| compound | symmetry | theory | remark | result |
|---|---|---|---|---|
| MnCoNi4Al4 | P4mm | SevenNet-0 (machine-learned potential) | - | cell volume V (10 atoms) 119.4 Å³ |
| cubic Laves phase lanthanum dialuminide | Fd-3m | r2SCAN0 | - | cell volume V (Z = 8) 536.9 Å³ |
| NiPdIn4 | P4/mmm | PET-OMat-S (machine-learned potential) | - | cell volume V 128.1 Å³; number of atoms in the cell 6; volume per atom 21.35 Å³ |
| fluorite-type silica | Fm-3m | r2SCAN-L | - | cell volume V 93.77 Å³; number of formula units Z 4 |
| MgCd3Zn2Te3Se3 | Cm | r2SCAN | - | cell volume V (24 atoms) 706.3 Å³; volume per atom 29.43 Å³ |
| PbMg(BO3)2 | R-3 | r2SCAN | - | cell volume V (hexagonal axes, 30 atoms) 304.2 Å³ |
| BeAs | I41/amd | r2SCAN | - | cell volume V (32 atoms) 521.3 Å³ |
| InSe | I4/mcm | PBEsol | - | cell volume V (16 atoms) 423.4 Å³; volume per atom 26.46 Å³ |
| MgCuGa | I4mm | MACE-MPA-0 (machine-learned potential) | doubtful: it relaxed to a cell whose proportions differ from the given one's by over 8% | cell volume V (Z = 2) 96.48 Å³; volume per atom 16.08 Å³ |
| BiNiNbO5 | Pm | r2SCAN+rVV10 | - | cell volume V (8 atoms) 109.7 Å³; volume per atom 13.71 Å³ |
| Rh2GeS5 | P-1 | r2SCAN+rVV10 | - | cell volume V (Z = 10) 1482 Å³; volume per atom 18.53 Å³ |
| Ag2GaBO4 | I-4 | r2SCAN | - | cell volume V 179.8 Å³; number of formula units Z 2 |
| Cs2RbInI4 | P2/m | PBEsol | - | cell volume V 395.7 Å³; number of atoms in the cell 8 |
| Y2Rh | C2/m | r2SCAN | - | cell volume V (Z = 4) 306.8 Å³ |
| Ti12AgC8O8 | R-3m | r2SCAN | - | cell volume V (hexagonal axes, Z = 3) 1019 Å³ |
| TiAl5 | Cm | LDA | - | cell volume V (12 atoms) 186.9 Å³; volume per atom 15.57 Å³ |
| LaSc | P4/mmm | r2SCAN | doubtful: it relaxed to a cell whose proportions differ from the given one's by over 8% | cell volume V (Z = 1) 61.78 Å³; volume per atom 30.89 Å³ |
| Mo2RhPt | P4/mmm | PBEsol | - | cell volume V 58.29 Å³; number of atoms in the cell 4 |
| C16H22N2O4S | P1 | r2SCAN+rVV10 | - | cell volume V 409.1 Å³; number of atoms in the cell 45 |
| Hf9Mn4As | P63/mmc | PBE | - | cell volume V (28 atoms) 519.1 Å³; volume per atom 18.54 Å³ |
| ordered Zr2Sn0.5Ge0.5 | Imma | PET-OMat-S (machine-learned potential) | - | cell volume V 520.8 Å³; number of atoms in the cell 24; volume per atom 21.70 Å³ |
| Heusler Ru2MnGa | Fm-3m | r2SCAN | - | cell volume V (Z = 4) 211.5 Å³ |
| Li2Pb | Fm-3m | PBE | - | cell volume V (12 atoms) 296.8 Å³ |
| NbSnSeTe3 | P3m1 | rVV10 | - | cell volume V 174.0 Å³; number of formula units Z 1 |
| WNbCuAl5 | P4/mmm | SevenNet-l3i5 (machine-learned potential) | - | cell volume V (8 atoms) 120.8 Å³ |
| SiB2O5 | Ama2 | r2SCAN | - | cell volume V 469.1 Å³; number of atoms in the cell 32 |
| Ti3Mo3Cu7 | R3m | PET-OMat-S (machine-learned potential) | - | cell volume V (hexagonal axes, 39 atoms) 535.1 Å³; volume per atom 13.72 Å³ |
| MgHg7O8 | P3m1 | r2SCAN | - | cell volume V 267.0 Å³; number of formula units Z 1 |
| Ni2FeSbO6 | R3 | PBE0 | - | cell volume V (hexagonal axes) 313.8 Å³; number of formula units Z 3; volume per atom 10.46 Å³ |
| rock-salt barium sulfide | - | PBE+D3(BJ) | - | cell volume V (Z = 4) 259.3 Å³ |
| A15 trimolybdenum silicide | - | PBE | - | cell volume V (Z = 2) 118.0 Å³; volume per atom 14.75 Å³ |
| Ca6AuMg | C2/m | PBEsol | - | cell volume V 521.4 Å³; number of formula units Z 2 |